Fe1 Li1 Pt2 in P4/mmm, No. 123 | PBE | unit cell volume (4 atoms): 54.76 Å³
RbNa2Nb3O9 in P6mm | r2SCAN+rVV10 | cell volume V (Z = 1): 211.6 Å³
Fe6 In6 Sc1 in Immm, No. 71 | r2SCAN | unit cell volume (26 atoms): 446.9 Å³
Mg1 Y3 in R3̄m, No. 166 | r2SCAN | unit cell volume (hexagonal axes): 382.4 Å³ | number of atoms in the cell: 12 | volume per atom: 31.87 Å³
MnNiCu in I4mm | r2SCAN | volume of the unit cell (6 atoms): 72.05 Å³
chalcopyrite-type CuPN₂ | PET-OMat-S (machine-learned potential) | unit cell volume: 156.2 Å³ | number of atoms in the cell: 16
Al1 K1 Te2 in I4/mcm, No. 140 | HSEsol | unit cell volume: 500.5 Å³ | number of formula units Z: 4
Mn3 Ni2 O8 in C2/m, No. 12 | r2SCAN | volume of the unit cell: 253.8 Å³ | number of atoms in the cell: 26 | volume per atom: 9.760 Å³
Al2 La1 O6 Ti1 in P4/mmm, No. 123 | SevenNet-l3i5 (machine-learned potential) | volume of the unit cell (10 atoms): 101.8 Å³
C11 Si1 Sn2 in R3m, No. 160 | PBEsol | unit cell volume (hexagonal axes): 370.5 Å³ | number of formula units Z: 3
Co1 I8 La1 Y4 in P4/m, No. 83 | r2SCAN+U+rVV10 | cell volume (Z = 1): 551.0 Å³
ZnSc₂Se₄ spinel | HSEsol | conventional cell volume (56 atoms): 1299 Å³
Mg6Se5Te in P3m1 | r2SCAN | unit cell volume: 329.5 Å³ | number of atoms in the cell: 12
Cl3 Li1 Zn1 in C2/m, No. 12 | rVV10 | unit cell volume (Z = 4): 449.1 Å³
K4 Na1 O8 Pu3 in R3̄m, No. 166 | r2SCAN | volume of the conventional unit cell (hexagonal axes, Z = 3): 799.7 Å³ | volume per atom: 16.66 Å³
N1 Sc1 Zr1 in R3m, No. 160 | r2SCAN | unit cell volume (hexagonal axes): 421.5 Å³ | number of atoms in the cell: 27
F4 Mn1 Sn1 in Fdd2, No. 43 | r2SCAN+U+rVV10 | conventional cell volume: 672.0 Å³ | number of atoms in the cell: 48
Al3 As6 In4 P1 in R3m, No. 160 | SevenNet-0 (machine-learned potential) | volume of the conventional unit cell (hexagonal axes): 1111 Å³ | number of formula units Z: 3
Ge1 Nb1 Si3 W1 in Cm, No. 8 | PBEsol | cell volume V (Z = 2): 171.1 Å³
Ba3 Be1 O4 in R3̄c, No. 167 | r2SCAN | unit cell volume (hexagonal axes): 844.8 Å³ | number of atoms in the cell: 48 | volume per atom: 17.60 Å³
Ge1 O8 Si2 Sn1 in P2/m, No. 10 | PBEsol | unit cell volume: 111.7 Å³ | number of formula units Z: 1
Cl6 Fr2 Ru1 in Fm3̄m, No. 225 | r2SCAN+rVV10 | volume of the conventional unit cell: 1086 Å³ | number of formula units Z: 4
Cs2 La2 S1 Se3 in P3m1, No. 156 | r2SCAN | conventional cell volume: 283.7 Å³ | number of formula units Z: 1
KNdP4O12 in P21 | r2SCAN0 | cell volume V (36 atoms): 490.7 Å³